Compound  Space group  System  Method  Remark  Result
tetragonal WOBr4  I4/m  -  DFT-HSE06  -  calculated direct band gap 1.72 eV; calculated SOC-corrected band gap 1.42 eV; calculated direct band gap with SOC 1.42 eV
orthorhombic Ac2Al3Si  Pmm2  -  DFT-r2SCAN  -  mean atomic volume 26.6 Å³/atom
beta-Ga2O3  -  indium-on-gallium substitution paired with a carbon-on-oxygen substitution  PBE0  -  pairing energy for C_O (q = +3) + In_Ga (q = 0) -> (C_O-In_Ga) (q = +3) (positive if bound) -0.10 eV; pairing energy for C_O (q = 0) + In_Ga (q = 0) -> (C_O-In_Ga) (q = 0) (positive if bound) -0.18 eV; pairing energy for C_O (q = -1) + In_Ga (q = 0) -> (C_O-In_Ga) (q = -1) (positive if bound) -0.23 eV; pairing energy for C_O (q = -2) + In_Ga (q = 0) -> (C_O-In_Ga) (q = -2) (positive if bound) -0.04 eV
SrMnCuP2  I-4m2  -  DFT-HSE06  not the ground state; doubtful; without LO-TO splitting  highest optical phonon frequency at Γ 299 cm⁻¹
Ti–Al metallic glass (50 at.% Ti and 50 at.% Al)  -  -  DFT-r2SCAN  a learned potential made the glass; some cells are partly ordered  dens. 3.75 g/cm3
orthorhombic Hf2CuZn3  Pmm2  -  DFT-r2SCAN  -  stiffness coefficient c44 84.9 GPa; stiffness coefficient c55 69.8 GPa; stiffness coefficient c66 70.2 GPa
BaAuSbSe3  P21/m  -  r2SCAN+rVV10  -  density of states effective mass for electrons 0.96 mₑ; effective conduction band density of states (300 K) 2.3e+19 cm^-3; spacing of the two lowest CBs 0.35 eV; effective hole mass 1.1 mₑ; valence band DOS mass 2.7 mₑ; N_v at 300 K 1.1e+20 cm^-3
tetragonal MnPt5Si  P4/mmm  -  DFT-r2SCAN  metallic, and in good metals electrons carry most of the heat  Pugh's ductility index (B/G) 2.61; longitudinal elastic wave velocity (v_l) 4.52 km/s; speed of sound (transverse waves) 2.27 km/s; mean sound velocity v_m 2.55 km/s; Debye characteristic temperature 306 K; amorphous limit of the lattice thermal conductivity 0.82 W/(m K)
monoclinic Sr4In5Ge2  P2/m  -  DFT-r2SCAN  -  unscreened Drude plasma energy 3.34 eV; lowest bare plasma energy over all polarisations 2.87 eV; position of the lowest plasmon resonance 11.09 eV; LSPR quality factor −ε′/ε″ (λ = 633 nm) 0.08; solar energy absorption of an opaque layer 47 %; visible light transmission (VLT) through a 10 nm film 30 %
orthorhombic Sr2SnBi2  Cmc21  -  r2SCAN+rVV10  -  shear elastic modulus 14 GPa; modulus of elasticity 37 GPa
orthorhombic Ti5Ru6In  Immm  -  DFT-r2SCAN  -  spectral reflectance R(λ) at 450 nm 60 %; spectral reflectance R(λ) at 550 nm 59 %; spectral reflectance R(λ) at 633 nm 58 %; spectral reflectance R(λ) at 650 nm 57 %
tetragonal Cd2TeS  I-42d  (001)-oriented surface, top layer a half layer of Cd, then TeS, from the bulk band edges  r2SCAN+rVV10  -  surface electron affinity χ 4.31 eV
tetragonal Ba4SnTe5  I4  -  r2SCAN+rVV10 and r2SCAN  -  most intense Raman peak 119 cm⁻¹; percentage of the total Raman spectral area in the strongest line 59; absolute Raman scattering efficiency of the strongest line 4100 ×10⁻⁹ per cm per sr; total Raman efficiency S_tot 6900 ×10⁻⁹ per cm per sr; average ion-clamped dielectric constant 6.59
SmPdSb  P63/mmc  (10-10) surface, ending in half a plane of Sm over PdSb  DFT-r2SCAN  -  surface energy per unit area 1.24 J/m^2
cubic Sc2RhAl  Fm-3m  -  DFT-r2SCAN  -  mean Bader charge on scandium atoms 1.49 e; mean Bader charge on rhodium atoms -2.14 e; mean Bader charge on aluminum atoms -0.85 e
monoclinic GeSeS  P21/c  selenium on the sulfur site  r2SCAN+rVV10 with HSE06 band edges  -  full width at half maximum of the emission band at 300 K for electron capture at charge +1 0.38 eV